Computed values

[r²SCAN] Ni2FeSi [P4/mmm]: energy above the ground-state hull = 84 meV atom⁻¹, crystal binding energy relative to isolated atoms = 4.98 eV/atom, total density of states (TDOS) at EF = 0.35 per eV per atom, bare Sommerfeld coefficient = 3.32 mJ/(mol K²), theoretical density = 7.72 g/cm3
[r²SCAN] Ca3Pd8Sb [R3m]: energy above the ground-state hull = 92 meV atom⁻¹, crystal binding energy relative to isolated atoms = 4.05 eV/atom, total density of states (TDOS) at EF = 0.60 per eV per atom, bare Sommerfeld coefficient = 17.0 mJ/(mol K²), theoretical density = 8.05 g/cm3, formation energy E_f calculated with spin–orbit coupling (SOC) = -0.584 eV/atom
[r²SCAN] La5ScAg4 [P4/mmm]: energy above the ground-state hull = 32 meV atom⁻¹, crystal binding energy relative to isolated atoms = 3.70 eV/atom, total density of states (TDOS) at EF = 0.90 per eV per atom, bare Sommerfeld coefficient = 21.3 mJ/(mol K²), theoretical density = 6.82 g/cm3
[r²SCAN] La4PtAl12 [Im-3m]: energy above the ground-state hull = 76 meV atom⁻¹, crystal binding energy relative to isolated atoms = 4.33 eV/atom, total density of states (TDOS) at EF = 0.22 per eV per atom, bare Sommerfeld coefficient = 8.8 mJ/(mol K²), theoretical density = 5.03 g/cm3, formation energy E_f calculated with spin–orbit coupling (SOC) = -0.535 eV/atom
[r²SCAN] Ta2PtAl [Immm]: energy above the ground-state hull = 86 meV atom⁻¹, crystal binding energy relative to isolated atoms = 6.85 eV/atom, total density of states (TDOS) at EF = 0.56 per eV per atom, bare Sommerfeld coefficient = 5.24 mJ/(mol K²), theoretical density = 14.99 g/cm3, formation energy E_f calculated with spin–orbit coupling (SOC) = -0.552 eV/atom
[r²SCAN] YRuIrSi2 [I-4m2]: energy above the ground-state hull = 0.0 meV atom⁻¹, crystal binding energy relative to isolated atoms = 6.49 eV/atom, total density of states (TDOS) at EF = 0.30 per eV per atom, bare Sommerfeld coefficient = 3.55 mJ/(mol K²), theoretical density = 8.85 g/cm3, formation energy E_f calculated with spin–orbit coupling (SOC) = -1.103 eV/atom
[r²SCAN] V7Ru [I4/mmm]: energy above the ground-state hull = 0.0 meV atom⁻¹, crystal binding energy relative to isolated atoms = 5.07 eV/atom, total density of states (TDOS) at EF = 1.07 per eV per atom, bare Sommerfeld coefficient = 20.16 mJ/(mol K²), theoretical density = 7.22 g/cm3
[r²SCAN] Ti2TaCu [P4/mmm]: energy above the ground-state hull = 76 meV atom⁻¹, crystal binding energy relative to isolated atoms = 5.32 eV/atom, total density of states (TDOS) at EF = 1.05 per eV per atom, bare Sommerfeld coefficient = 9.92 mJ/(mol K²), theoretical density = 8.81 g/cm3, formation energy E_f calculated with spin–orbit coupling (SOC) = -0.017 eV/atom
[r²SCAN] CoAl3 [P63/mmc]: energy above the ground-state hull = 0.0 meV atom⁻¹, crystal binding energy relative to isolated atoms = 4.24 eV/atom, total density of states (TDOS) at EF = 0.17 per eV per atom, bare Sommerfeld coefficient = 1.60 mJ/(mol K²), theoretical density = 4.22 g/cm3
[r²SCAN] Ti5TaNb2 [Cm]: energy above the ground-state hull = 92 meV atom⁻¹, crystal binding energy relative to isolated atoms = 5.44 eV/atom, total density of states (TDOS) at EF = 1.21 per eV per atom, bare Sommerfeld coefficient = 22.88 mJ/(mol K²), theoretical density = 7.19 g/cm3, formation energy E_f calculated with spin–orbit coupling (SOC) = 0.088 eV/atom
[r²SCAN+U] Cs3LiPu2Cl9 [P-3m1]: energy above the ground-state hull = 0.0 meV atom⁻¹, total density of states (TDOS) at EF = 0.38 per eV per atom, bare Sommerfeld coefficient = 13.5 mJ/(mol K²), theoretical density = 4.20 g/cm3, Fermi-level density of states g(EF) in the presence of SOC = 0.41 per eV per atom
[r²SCAN] Hf2NiZn3 [Pmm2]: energy above the ground-state hull = 63 meV atom⁻¹, crystal binding energy relative to isolated atoms = 3.93 eV/atom, total density of states (TDOS) at EF = 0.73 per eV per atom, bare Sommerfeld coefficient = 10.38 mJ/(mol K²), theoretical density = 10.64 g/cm3, formation energy E_f calculated with spin–orbit coupling (SOC) = -0.301 eV/atom